Simulation summary

We ran OFR2 on monoclinic As1 Br2 Pb4 Sb1 [P2/m] and found that its unit-cell volume is 250.0 Å³, its number of formula units Z is 1 and its volume per atom is 31.25 Å³. When WTi [Fd-3m] is calculated with MS-B86bl, the unit-cell volume is 255.9 Å³ and the number of atoms in the cell is 16. When La3Au3SbP2H3 [R3] is calculated with DFT-LDA, the unit-cell volume (hexagonal axes, 36 atoms) is 640.1 Å³ and the volume per atom is 17.78 Å³. We ran r2SCAN meta-GGA on cubic Mo3 N1 Zn2 [P4132] and found that its unit-cell volume (Z = 4) is 310.3 Å³. When SrCO3 [R3m] is calculated with PBE0-1/3, the unit-cell volume (hexagonal axes) is 194.6 Å³, the number of atoms in the cell is 15 and the volume per atom is 12.97 Å³. We ran rev-vdW-DF2 on hexagonal B1 Ga1 N2 [P-62m] and found that its unit-cell volume (12 atoms) is 138.6 Å³ and its volume per atom is 11.55 Å³. We ran SevenNet-0 (machine-learned potential) on cubic perovskite BaRuO3 [Pm-3m] and found that its unit-cell volume is 67.27 Å³, its number of formula units Z is 1 and its volume per atom is 13.45 Å³. We ran r2SCAN meta-GGA on tetragonal Mn2 Pt9 Sb1 [P4/mmm] and found that its unit-cell volume (12 atoms) is 186.4 Å³. We ran r2SCAN meta-GGA on hexagonal Hg5 Sm3 [P-62m] and found that its unit-cell volume is 208.9 Å³ and its number of atoms in the cell is 8. When tetragonal Hg1 N2 Si1 [I-42d] is calculated with r2SCAN meta-GGA, the unit-cell volume (16 atoms) is 195.6 Å³. When orthorhombic Nb4 Ti1 [Fmmm] is calculated with MACE-MPA-0 (machine-learned potential), the unit-cell volume (Z = 4) is 359.6 Å³ and the volume per atom is 17.98 Å³. When Hf2SeS [Imm2] is calculated with r2SCAN meta-GGA, the unit-cell volume is 145.1 Å³, the number of formula units Z is 2 and the volume per atom is 18.14 Å³. We ran SevenNet-0 (machine-learned potential) on cubic Mg1 O8 Sc4 Zn1 [F-43m] and found that its unit-cell volume is 686.7 Å³ and its number of formula units Z is 4. We ran PET-OMAD-S (machine-learned potential) on rhombohedral As2 Y1 Zr1 [R-3m] and found that its unit-cell volume (hexagonal axes, Z = 3) is 257.5 Å³. We ran PBE0 on NaTl2InF6 [Fm-3m] and found that its unit-cell volume (40 atoms) is 672.4 Å³ and its volume per atom is 16.81 Å³. We ran DFT (PBEsol) on tetragonal Hf1 O8 Pb2 Si1 [I-4m2] and found that its unit-cell volume is 309.4 Å³, its number of formula units Z is 2 and its volume per atom is 12.89 Å³.